[r2SCAN meta-GGA] K2PtC2 in P-3m1: unit cell volume (5 atoms) = 118.8 Å³